Calculations on an orthorhombic ZnGeN₂(010)/orthorhombic Ta₃N₅(110) heterostructure with r2SCAN+rVV10 with HSE06 band edges yield a valence band step from Ta₃N₅ to ZnGeN₂ of -0.282 eV and a conduction band step from Ta₃N₅ to ZnGeN₂ of 0.748 eV.
Calculations on TaRu₃Co₂Al₄(010) surface (space group Amm2, #38) (d_slab = 6.3 Å) with DFT-HSE06 (remark: doubtful: it includes the strain energy of another functional's geometry) yield a surface energy per unit area of 2.33 J/m2.
With DFT-r2SCAN, we obtain for Ca₂Pd₁₅Ag₂ (space group R3̄m, #166) a V/N of 17.1 Å3/atom.
Calculations on Ta₄GeB(112) surface (space group P4/mcc, #124) with DFT-r2SCAN yield a work function φ of 3.86 eV.
With r2SCAN with HSE06 band edges, we obtain for interstitial Sc (Scᵢ) in calcite-type ScBO₃ (space group R3̄c, #167) a N_unpaired (q = +3) of 0.00, a N_unpaired (q = +2) of 1, a N_unpaired (q = +1) of 0.00, a N_unpaired (q = 0) of 1 and a N_unpaired (q = -1) of 2.
With r2SCAN+rVV10, we obtain for a Ta(110) coating on C(110) (diamond type) (remark: this method failed its lab check) a work of separation (WoS) of 6.05 J/m2, a work of adhesion (lesser of the work of separation and twice the metal surface energy) of 5.72 J/m2 and a contact angle of 0 degrees.
Calculations on Rh₄Sb (space group I4/m, #87) with DFT-r2SCAN yield a plasma frequency of 3.54 eV, a Fermi velocity vF (rms) of 2.44 ×10⁵ m/s, a ρ0λ product of 10.7 ×10⁻¹⁶ Ω m², a ħω_p,min of 3.33 eV, a highest plasma frequency ωp in any direction of 3.93 eV and a ρ0λ along the best axis of 8.78 ×10⁻¹⁶ Ω m².
With rVV10, we obtain for ZrSnSe₄ (space group Cmc2₁, #36) a harmonic mean of the directional hole effective masses of 0.457 m_0, a shear modulus (VRH average) of 14.56 GPa, a polycrystalline Young's modulus (Hill) of 36.96 GPa and a νH of 0.269.
With r2SCAN with HSE06 band edges, we obtain for Zr on Hf's site in monoclinic HfO2 (space group P21/c) (remark: further charges may be stable) a N_unpaired (q = 0) of 0.00, a N_unpaired (q = -1) of 1 and a N_unpaired (q = -2) of 0.00.
Calculations on AuInSn (space group Pnma, #62) with DFT-r2SCAN yield an ε2^inter(0.5 eV) of 69, an ε2^inter(0.75 eV) of 55, an ε2^inter(1 eV) of 36, an ε2^inter(1.25 eV) of 32, an ε2^inter(1.5 eV) of 40 and an ε2^inter(2 eV) of 32.
With r2SCAN+rVV10 and r2SCAN, we obtain for LaSeCl (space group Pnma, #62) an electron Fröhlich coupling constant of 1.82, a stabilisation energy of the electron polaron of 49 meV, a polaron effective mass m*p (electron) of 0.90 m_0, an αh of 2.19, an E_bind of the hole polaron of 60 meV and a h⁺ polaron eff. mass of 1.3 m_0.
Calculations on zinc-blende CdTe (ε = +1.6% along [110], all other strain components zero) with DFT-HSE06 yield a minimum optical phonon frequency ω_min at the Γ point (imaginary modes negative) of 131.4 cm^-1.
With r2SCAN+U, we obtain for PrCu3Ru4O12 (space group Im-3) an ε2^inter(3 eV) of 6.5 and an ε2^inter(5 eV) of 5.7.
Calculations on an ultrathin sheet of MoReS₄ (space group Pmmn, #59) (1-layer slab) with r2SCAN+D3(BJ) yield a cleavage energy of 0.49 J/m2.
Calculations on Rb2MgCl4 (space group I4/mmm) with r2SCAN+D3(BJ)-ATM yield a V/N of 28.4 Å3/atom.
Calculations on MnTiF₆ (space group P1̄, #2) with DFT-HSE06 yield a largest on-site spin moment of 4.475 μ_B.